Calculated properties

Calculations on amorphous Ge45Sb18Te37 with r2SCAN+rVV10 (remark: a learned potential made the glass) yield a vibrational entropy (300 K) of 5.30 k_B per atom and a zero point energy E$_{ZP}$ of 22.4 meV per atom.
Calculations on Cr$_{3}$SnN (P$\bar{4}$m2) with r2SCAN yield a ΔE$_{hull}$ of 103 meV per atom, a cohesive energy of the solid of 3.94 eV atom⁻¹, a total density of states (TDOS) at E$_{F}$ of 0.55 per eV per atom, a band-structure Sommerfeld coefficient γ$_{band}$ of 6.55 mJ/(mol K²), a volumetric mass density of 6.92 g/cc and an energy of formation including the spin-orbit interaction of -0.242 eV atom⁻¹.
With r2SCAN+rVV10, we obtain for amorphous Si$_{71}$H$_{19}$O$_{10}$ (2.207 g/cc) (remark: a learned potential made the glass) a vibrational entropy (300 K) of 2.06 k_B per atom and a zero point energy E$_{ZP}$ of 93.8 meV per atom.
With PBEsol+DMFT, we obtain for NbW$_{3}$S$_{3}$Se$_{5}$ (P3m1) an electronic specific-heat coefficient γ of 8.09 mJ/(mol K²).